r2SCAN shifted to the HSE06 gap run on NaMg2CoH8 [P-3m1] finished: refractive index at 589 nm (across c) = 1.92, refractive index at 589 nm (along c) = 1.85
r2SCAN shifted to the HSE06 gap run on CsRb2CdH5 [I4/mcm] finished: refractive index at 589 nm (across c) = 1.76, refractive index at 589 nm (along c) = 1.78
r2SCAN shifted to the HSE06 gap run on CuCrZrS4 [P2] finished: refractive index at 589 nm (along b) = 3.94, refractive index at 589 nm (at 45° from c) = 3.97, refractive index at 589 nm (at 37° from a) = 4.26
r2SCAN shifted to the HSE06 gap run on CaZnAs [C2/m] finished: refractive index at 589 nm (nearly perpendicular to the bc plane) = 4.57, refractive index at 589 nm (at 7° from c) = 4.30, refractive index at 589 nm (along b) = 4.65
r2SCAN+rVV10 shifted to the HSE06 gap run on RaPbCl4 [P4/mmm] finished: refractive index at 589 nm (across c) = 1.93, refractive index at 589 nm (along c) = 1.92
r2SCAN shifted to the HSE06 gap run on ErMoB4 [Pbam] finished: refractive index at 589 nm (along a) = 3.69, refractive index at 589 nm (along b) = 3.98, refractive index at 589 nm (along c) = 3.85
r2SCAN shifted to the HSE06 gap + spin-orbit coupling run on CsBiCdCl6 [P312] finished: refractive index at 589 nm (across c) = 1.88, refractive index at 589 nm (along c) = 1.85
r2SCAN shifted to the HSE06 gap run on K2Zr(NH2)6 [R-3c] finished: refractive index at 589 nm (across c) = 1.78, refractive index at 589 nm (along c) = 1.82
r2SCAN shifted to the HSE06 gap run on Ba2PdTeO6 [C2/m] finished: refractive index at 589 nm (along b) = 2.13, refractive index at 589 nm (at 3° from a) = 2.18, refractive index at 589 nm (nearly perpendicular to the ab plane) = 2.20
r2SCAN shifted to the HSE06 gap run on CsCa(NO2)3 [R3] finished: refractive index at 589 nm (across c) = 1.64, refractive index at 589 nm (along c) = 1.66
r2SCAN shifted to the HSE06 gap run on NaPb2AlF8 [P-1] finished: refractive index at 589 nm (at 17° from a) = 1.60, refractive index at 589 nm (at 22° from b) = 1.61, refractive index at 589 nm (nearly perpendicular to the ab plane) = 1.64
r2SCAN shifted to the HSE06 gap run on Cs3Ac3PuO8 [R-3m] finished: refractive index at 589 nm (across c) = 1.86, refractive index at 589 nm (along c) = 1.77
r2SCAN shifted to the HSE06 gap run on CsTiO(AsO4) [Pna2_1] finished: refractive index at 589 nm (along a) = 1.91, refractive index at 589 nm (along b) = 1.91, refractive index at 589 nm (along c) = 1.97; vs observed: refractive index = 1.8795 (at 633 nm, least principal value)
r2SCAN+U shifted to the HSE06 gap run on MnCrTeO6 [C2/c] finished: refractive index at 589 nm (at 31° from c) = 1.92, refractive index at 589 nm (at 28° from a) = 2.53, refractive index at 589 nm (along b) = 2.46
r2SCAN+U+rVV10 shifted to the HSE06 gap run on Rb2Mn3Br8 [R-3m] finished: refractive index at 589 nm (across c) = 1.81, refractive index at 589 nm (along c) = 1.80
r2SCAN shifted to the HSE06 gap run on La3Ga5NbO14 [C2] finished: refractive index at 589 nm (nearly perpendicular to the bc plane) = 1.98, refractive index at 589 nm (along b) = 1.99, refractive index at 589 nm (at 3° from c) = 2.42
r2SCAN+rVV10 shifted to the HSE06 gap run on RbTlCdO2 [C2/m] finished: refractive index at 589 nm (at 31° from c) = 2.18, refractive index at 589 nm (along b) = 2.32, refractive index at 589 nm (at 56° from a) = 2.41
r2SCAN+rVV10 shifted to the HSE06 gap run on Tl3Nd2PmSe6 [C2/m] finished: refractive index at 589 nm (along b) = 2.99, refractive index at 589 nm (along a) = 2.99, refractive index at 589 nm (perpendicular to the ab plane) = 3.05
r2SCAN shifted to the HSE06 gap + spin-orbit coupling run on Na2PbHfTe4 [P2/m] finished: refractive index at 589 nm (nearly perpendicular to the ab plane) = 3.30, refractive index at 589 nm (along b) = 3.90, refractive index at 589 nm (at 5° from a) = 5.54
r2SCAN shifted to the HSE06 gap run on Ag6OF4 [Cc] finished: refractive index at 589 nm (at 37° from a) = 2.47, refractive index at 589 nm (at 49° from c) = 2.98, refractive index at 589 nm (along b) = 2.82
r2SCAN shifted to the HSE06 gap run on CaPdF4 [P2_1/c] finished: refractive index at 589 nm (at 10° from a) = 1.61, refractive index at 589 nm (nearly perpendicular to the ab plane) = 1.69, refractive index at 589 nm (along b) = 1.69
r2SCAN+rVV10 shifted to the HSE06 gap run on ThPo2 [P-3m1] finished: refractive index at 589 nm (across c) = 4.66, refractive index at 589 nm (along c) = 3.31
r2SCAN shifted to the HSE06 gap run on CsSr2NpO5 [Immm] finished: refractive index at 589 nm (along a) = 1.86, refractive index at 589 nm (along b) = 1.88, refractive index at 589 nm (along c) = 1.95
r2SCAN shifted to the HSE06 gap run on K4B10O15(OH)4 [C2/c] finished: refractive index at 589 nm (at 35° from c) = 1.52, refractive index at 589 nm (along b) = 1.53, refractive index at 589 nm (at 41° from a) = 1.56
r2SCAN shifted to the HSE06 gap run on Rb2NaPu3O12 [R-3m] finished: refractive index at 589 nm (across c) = 2.44, refractive index at 589 nm (along c) = 2.07
r2SCAN+rVV10 shifted to the HSE06 gap run on Cu2ZrBr6 [R-3] finished: refractive index at 589 nm (across c) = 2.54, refractive index at 589 nm (along c) = 2.21
r2SCAN shifted to the HSE06 gap run on Ca(N3)2 [Fddd] finished: refractive index at 589 nm (along a) = 2.28, refractive index at 589 nm (along b) = 2.05, refractive index at 589 nm (along c) = 1.54
r2SCAN+U shifted to the HSE06 gap run on PbCd2Ni6Te3O18 [P6_3/m] finished: refractive index at 589 nm (across c) = 2.13, refractive index at 589 nm (along c) = 2.14
r2SCAN shifted to the HSE06 gap run on Ca2MnTcN4 [Pmmn] finished: refractive index at 589 nm (along a) = 2.68, refractive index at 589 nm (along b) = 3.76, refractive index at 589 nm (along c) = 3.32
r2SCAN+U shifted to the HSE06 gap run on Mn2CrF6 [P42/mnm] finished: refractive index at 589 nm (across c) = 1.52, refractive index at 589 nm (along c) = 1.53
r2SCAN shifted to the HSE06 gap run on Li2CaNiH8 [P-3m1] finished: refractive index at 589 nm (across c) = 2.21, refractive index at 589 nm (along c) = 2.20
r2SCAN shifted to the HSE06 gap run on Tl3BiNp2O9 [P-3m1] finished: refractive index at 589 nm (across c) = 2.77, refractive index at 589 nm (along c) = 2.78